With r2SCAN shifted to the HSE06 gap, we obtain for RbAlF₄ (P4/mbm) a refractive index at long wavelengths of 1.41, an electronic permittivity of 2.00, a refractive index at 589 nm of 1.42, a birefringence at long wavelengths of 0.007, a birefringence at 589 nm of 0.007 and a Abbe number of 130.
Calculations on Ni₆PdCu₅ (Immm) with DFT-r2SCAN yield a magnetisation of 0.28 T and a spin polarisation at Fermi level of -65 %.
With r2SCAN+rVV10 with HSE06 band edges, we obtain for Sr on the Mg site in Sr₂MgBiSb (Cmc2₁) (in the growth limit that most favours this defect) a formation energy with Fermi level in mid gap of 0.83 eV.
With DFT-r2SCAN, we obtain for Ca₂GeN₂ (Cmce) a states at the Fermi level of 0.037 per eV per atom.
With DFT-PBEsol, we obtain for Na₂Be₂SbAs (P-6m2) ((1,1) superlattice) a volume of 21 Å³/atom.
With r2SCAN+U+rVV10, we obtain for (NH₄)₂V(NH₃)Cl₅ (Pnma) a mean Bader charge (V) of 1.80 e, a mean Bader charge (N) of -1.17 e, a mean Bader charge (H) of 0.47 e and a mean Bader charge (Cl) of -0.70 e.
With r2SCAN+rVV10, we obtain for cubic Mg₃NF₃(100) covered by cubic BaNbO₃(100) a shortest distance across of 2.07 Å and an interface dipole of 0.78 eV.
Calculations on C₁₀H₁₀AgClN₄O₄S (P2₁2₁2) with r2SCAN+rVV10 yield a field gradient Vzz (Ag) of -1.44 ×10²¹ V/m², a field gradient's asymmetry (Ag) of 0.06, a field gradient Vzz (S) of -27.8 ×10²¹ V/m², a field gradient's asymmetry (S) of 0.61, a quadrupole coupling size (S) of 46.6 MHz and a highest NQR line (S) of 24.7 MHz.
With r2SCAN+U shifted to the HSE06 gap, we obtain for K₃Sr₂UO₆ (C2/m) a refractive index at long wavelengths of 1.78, an electronic permittivity of 3.18, a refractive index at 589 nm of 1.81, a birefringence at long wavelengths of 0.047, a birefringence at 589 nm of 0.051 and a Abbe number of 39.
With RPBE, we obtain for dimorphite (As4S3) (Pnma) (remark: it relaxed far from the starting structure) a formation energy of -0.1 eV/atom.
With r2SCAN+rVV10, we obtain for ordered Mg₀.₂₅Hg₀.₇₅O (P-1) a density of 10.16 g/cm³, an energy above competing phases of 51 meV/atom and a cohesive energy of 2.97 eV/atom.
With HSE06 + SOC, we obtain for electrons in Ag2MoO4 (Fd-3m) a highest power factor over relaxation time (with a coefficient of at least 100 microvolt per K, 300 K) of 3.7 ×10¹⁰ W/(m K² s).
Calculations on RhSi₃P₃ (P2₁) with DFT-r2SCAN (remark: signs depend on the cell's orientation) yield a Pockels coefficient (r43) of 0.08 pm/V and a Pockels coefficient (r61) of -0.03 pm/V.
Calculations on BaTeO₃ (P2₁) with DFT-r2SCAN yield an electron mass (along b) of 2.2 m_e, an electron mass (at 8° from a) of 4.5 m_e and an electron mass (at 8° from the normal to the ab plane) of 9.7 m_e.
Calculations on La₅Sn₃C (P6₃/mcm) with DFT-r2SCAN (remark: has imaginary modes) yield a most imaginary phonon frequency of -44 cm-1 and a highest phonon frequency of 438 cm-1.
Calculations on valence-band holes in Ca₄LaO(BO₃)₃ (Cm) with HSE06 + SOC yield a highest power factor over relaxation time (300 K) of 6.1 ×10¹⁰ W/(m K² s), a highest power factor over relaxation time (600 K) of 11 ×10¹⁰ W/(m K² s) and a highest power factor over relaxation time (900 K) of 12 ×10¹⁰ W/(m K² s).